- monoclinic Ag2CuFeO4 (P2/m, monoclinic), 600 K: r²SCAN+U third- to second-order force ratio F_3/F_2 in percent at classical thermal displacements 26, percentage share of four-phonon interactions in the scattering of heat-conducting phonons 22, percentage contribution of tunneling to thermal conductivity 4
- trigonal Ti3PoCl7 (P3m1, trigonal): r²SCAN + spin-orbit coupling titanium orbital moment m_orb for S ∥ c -0.005 Bohr magnetons, polonium orbital moment m_orb for S ∥ c 0.012 Bohr magnetons, m_orb(Ti) for M ∥ a -0.032 Bohr magnetons, m_orb(Po) for M ∥ a 0.010 Bohr magnetons
- monoclinic Ba11Cd6Sb12 (C2/m, monoclinic): HSE calculated minimum direct band gap 0.68 eV, bandgap calculated with spin–orbit coupling (SOC) 0.52 eV, calculated minimum vertical band gap in the presence of SOC 0.52 eV
- orthorhombic LiB2CN (Pnma, orthorhombic): derived from r²SCAN and from AFQMC on cohesion (with the RPA's size correction) E_coh/V (AFQMC) 0.877 eV/Å³
- monoclinic Ba2ZnSi2O7 (C2/c, monoclinic): DFT-LDA ion-clamped dielectric constant 3.25
- monoclinic La8Ga2Ti2O19 (Pm, monoclinic): r²SCAN conduction-band effective mass along b 1.8 mₑ, electron effective mass along a direction 4° from [001] 3.7 mₑ, conduction-band effective mass 4° off the bc-plane normal 4.8 mₑ
- Zn3MnS4 (P-43m): r²SCAN net magnetic moment μ 0.00 μB/atom
- triclinic Pd13Ge2 (P-1, triclinic): r²SCAN 44 component of the elastic stiffness tensor in Voigt notation 69.7 GPa, 55 component of the elastic stiffness tensor in Voigt notation 46.4 GPa, 66 component of the elastic stiffness tensor in Voigt notation 43.0 GPa, 14 component of the elastic stiffness tensor in Voigt notation 0.8 GPa, 15 component of the elastic stiffness tensor in Voigt notation 36.2 GPa, 16 component of the elastic stiffness tensor in Voigt notation -19.6 GPa
- trigonal ordered ScPt2In0.5Al0.5 (P-3m1, trigonal): r²SCAN average interband ε₂ between 800 and 2500 nm 33
- orthorhombic La4PtSeTeS (Imma, orthorhombic): r²SCAN volume per atom 29.5 Å3/atom
- triclinic InTiF6 (P-1, triclinic): r²SCAN+U net magnetic moment μ 0.12 μB/atom
- monoclinic Cr2O(PO4) (C2/c, monoclinic): r²SCAN+U net magnetic moment μ 0.00 μB/atom
- monoclinic Hf4Ti4Ni3Pd (Pm, monoclinic): GGA-PBEsol E_form -0.35 eV/atom
- tetragonal Sc6Co3IrSn2 (I4mm, tetragonal): GGA-PBEsol crystallographic density D_x 6.961 g cm⁻³, average nearest-neighbor distance ⟨d_NN⟩ 2.747 Å, lattice parameter along the a axis 4.368 Å, length of lattice vector c 21.91 Å, mean Ir–neighbor distance (13 nearest neighbors) 2.870 Å, mean Co–neighbor distance (13 nearest neighbors) 2.853 Å
- monoclinic TaNb2W8 (C2/m, monoclinic), (100) facet, 7.8-Å-thick slab: HSE DOS near E_F (about ±0.2 eV) 0.673 states/eV per atom
- rhombohedral PdZrF6 (R-3, rhombohedral): r²SCAN gravimetric heat capacity at constant volume (298 K) 0.547 kJ/(kg K)
- Pnma Sb2S3 (100) covered by F-43m GaN (110): r²SCAN+rVV10 with HSE06 band edges valence band offset of GaN with respect to Sb2S3 -0.61 eV, conduction band offset of GaN with respect to Sb2S3 0.61 eV
- tetragonal BeCdGe2P4 (I-4, tetragonal), Li_Cd center, optimal growth conditions for forming the defect: r²SCAN with HSE06 band edges formation energy at the VBM for charge state 0 1.16 eV, formation energy at the VBM for charge state -1 1.20 eV
- rhombohedral Bi3InTe6 (R3m, rhombohedral), 300 K: r²SCAN+rVV10 median free path ℓ of the phonons that carry heat 12 nm, median group velocity v_g of the heat carriers 1.2 km/s, κ-weighted median phonon relaxation time 11 ps
- triclinic Rb2AgPS4 (P-1, triclinic), holes in the valence band: HSE06 + spin-orbit coupling thermopower at 600 K for a doping level of 1e+18 cm⁻³ 743 uV/K, thermopower at 600 K for a doping level of 1e+19 cm⁻³ 545 uV/K, thermopower at 600 K for a doping level of 1e+20 cm⁻³ 347 uV/K, thermopower at 600 K for a doping level of 1e+21 cm⁻³ 156 uV/K
- tetragonal C8H24N4P4 (I41/a, tetragonal): r²SCAN+rVV10 shifted to the HSE06 gap long-wavelength refractive index 1.63, ion-clamped dielectric constant 2.64, n at 589 nm 1.64, long-wavelength Δn 0.029, birefringence value (Δn) at λ = 589 nm 0.031, V-number 53
- monoclinic KSrMnCl6 (C2/c, monoclinic): r²SCAN+U+rVV10 electron effective mass at 11° from [101] 14 mₑ, conduction-band effective mass along b 22 mₑ
- tetragonal YPu4O10 (I4/m, tetragonal): r²SCAN D(E_F) with spin-orbit interaction 0.37 per eV per atom
- HZO glass (Hf:Zr = 54:46): r²SCAN+rVV10 (remark: a learned potential made the glass) dens. 7.568 g cm⁻³, modulus of elasticity 146.714 GPa, ⟨CN_cation⟩ 6.450, bond length (mean) 2.113 Å, formation energy -3.698 eV/atom
- HfO2 (Pca21), Zr on Hf's site next to a vacancy of Hf: r²SCAN (remark: Zr_Hf–v_Hf can rearrange into a lower defect) metastable (2-/3-) thermodynamic transition level above the valence band edge 1.17 eV
- rhombohedral Sc3N (R-3c, rhombohedral): GGA-PBEsol E_form -0.95 eV/atom
- rhombohedral Ba2CuO2Br (R-3m, rhombohedral), holes in the valence band: r²SCAN + spin-orbit coupling (remark: The holes are so heavy that they may hop rather than move in bands, which the calculation assumes) thermopower at 900 K for a doping level of 1e+18 cm⁻³ 874 uV/K, thermopower at 900 K for a doping level of 1e+19 cm⁻³ 675 uV/K, thermopower at 900 K for a doping level of 1e+20 cm⁻³ 476 uV/K, thermopower at 900 K for a doping level of 1e+21 cm⁻³ 276 uV/K
- monoclinic Li2GeSe3 (Cc, monoclinic): GGA-PBEsol lowest zone-centre optic mode frequency (negative when imaginary) 45.56 cm⁻¹
- hexagonal arsenic pentafluoride (AsF5) (P63/mmc, hexagonal): r²SCAN+rVV10 G 5.9 GPa, modulus of elasticity 15.8 GPa, transverse contraction ratio 0.34, crystallographic density D_x 3.43 g cm⁻³, bulk modulus of elasticity 16.0 GPa, universal anisotropy index (5G_V/G_R + K_V/K_R − 6) 5.4
- amorphous Si59H34C7 at 2.000 g/cm³: r²SCAN+rVV10 (remark: a learned potential made the glass; the alloy has partly unmixed) harmonic specific heat at 500 K 1.06 kJ/(kg K), harmonic specific heat at 600 K 1.11 kJ/(kg K)
- InAlP2 (001) covered by NiSb2: r²SCAN interface energy 0.76 J/m^2
- CuGa0.875B0.125Se2 (I-42d), random alloy: r²SCAN E_form -0.52 eV/atom